Calculated properties

trigonal AlNiCo₈Nb₂ (space group P3m1)
functional: SevenNet-0 (machine-learned potential)
cell volume V (Z = 1): 146.7 Å³
volume per atom: 12.23 Å³

rhombohedral PtRu₆ (space group R-3m)
functional: DFT-PBEsol
cell volume V (hexagonal axes): 285.8 Å³
number of atoms in the cell: 21

cubic Be₃ZnTe₄ (space group P-43m)
functional: DFT-r2SCAN
cell volume V (Z = 1): 192.8 Å³

hexagonal PdBaO₃ (space group P6₃/mmc)
functional: DFT-r2SCAN
cell volume V (Z = 2): 148.2 Å³

monoclinic RhAl₂O₅ (space group P2₁/c)
functional: DFT-r2SCAN
cell volume V (64 atoms): 588.8 Å³
volume per atom: 9.200 Å³

tetragonal lanthanum dihydride (space group P4₂/mnm)
functional: PET-OMat-S (machine-learned potential)
cell volume V: 99.75 Å³
number of atoms in the cell: 6

Sc4AlN5 (space group R-3m)
functional: DFT-PBE
cell volume V (hexagonal axes): 326.5 Å³
number of atoms in the cell: 30

orthorhombic Sn₂GaAu₂ (space group Cmc2₁)
functional: r2SCAN+SOC
cell volume V: 477.9 Å³
number of atoms in the cell: 20

monoclinic titanium trichloride (space group C2/c)
functional: rVV10
cell volume V: 732.1 Å³
number of formula units Z: 8

Nb4ZnSi (space group P4/mcc)
functional: DFT-r2SCAN
cell volume V (Z = 2): 197.9 Å³
volume per atom: 16.49 Å³

triclinic C₄H₁₂F₄O₂Se₂Sn₂ (space group P-1)
functional: HSE06+D3
cell volume V (26 atoms): 319.0 Å³
volume per atom: 12.27 Å³

orthorhombic InHgNO (space group Pmc2₁)
functional: MACE-MPA-0 (machine-learned potential)
cell volume V: 138.7 Å³
number of atoms in the cell: 8
volume per atom: 17.34 Å³

Bi7Sb (space group R3m)
functional: DFT-PBEsol
cell volume V (hexagonal axes, Z = 3): 818.7 Å³
volume per atom: 34.11 Å³

tetragonal copper germanide (space group I4/mmm)
functional: DFT-r2SCAN
cell volume V (8 atoms): 98.93 Å³
volume per atom: 12.37 Å³

β-Sn (space group I41/amd)
functional: GFN1-xTB (tight binding)
cell volume V: 88.95 Å³
number of atoms in the cell: 4

hexagonal Co₃YB₂ (space group P6/mmm)
functional: DFT-PBE
cell volume V: 65.28 Å³
number of formula units Z: 1

triclinic CrSr₂Cl₆ (space group P-1)
functional: r2SCAN+rVV10
cell volume V (9 atoms): 224.3 Å³

tetragonal sodium thiophosphate
functional: DFT (LDA)
cell volume V (16 atoms): 315.0 Å³

monoclinic aluminum niobate
functional: SOGGA
cell volume V: 280.7 Å³
number of atoms in the cell: 24

cubic Ni₆Tm₃Ge₂ (space group Im-3m)
functional: DFT-r2SCAN
cell volume V (44 atoms): 660.4 Å³

tetragonal AlCuNa₂P₂ (space group P-4m2)
functional: r2SCAN+rVV10
cell volume V: 105.4 Å³
number of atoms in the cell: 6

tetragonal Al₂GaV₅ (space group I4/mmm)
functional: PET-OMat-S (machine-learned potential)
cell volume V: 224.6 Å³
number of atoms in the cell: 16

rhombohedral YLaP₂ (space group R-3m)
functional: DFT-PBEsol
cell volume V (hexagonal axes): 291.3 Å³
number of atoms in the cell: 12

monoclinic MoBa₂O₃F₄ (space group Cc)
functional: DFT-r2SCAN
cell volume V (Z = 4): 626.0 Å³
volume per atom: 15.65 Å³

Pr6GeN4 (space group Cmcm)
functional: DFT-r2SCAN
cell volume V (44 atoms): 912.6 Å³
volume per atom: 20.74 Å³

triclinic TaZnO₃ (space group P-1)
functional: r2SCAN+rVV10
cell volume V (10 atoms): 135.8 Å³
volume per atom: 13.58 Å³

monoclinic SnTi₂ZrS₈ (space group P2)
functional: rev-vdW-DF2
cell volume V (12 atoms): 250.8 Å³

trigonal SnSi₂Br₄ (space group P-3m1)
functional: r2SCAN+rVV10
cell volume V: 207.1 Å³
number of atoms in the cell: 7
volume per atom: 29.59 Å³

rhombohedral Sn₃In₂Ag₃ (space group R-3m)
functional: WC
cell volume V (hexagonal axes): 545.2 Å³
number of formula units Z: 3
volume per atom: 22.72 Å³

RbOsF6 (space group R-3m)
functional: DFT-r2SCAN
cell volume V (hexagonal axes): 390.7 Å³
number of atoms in the cell: 24
volume per atom: 16.28 Å³

Mn6ZnInC2 (space group P4/mmm)
functional: DFT-PBEsol
cell volume V (Z = 1): 111.7 Å³

monoclinic Fe₉Ge (space group C2/m)
functional: DFT-PBEsol
cell volume V (Z = 2): 223.3 Å³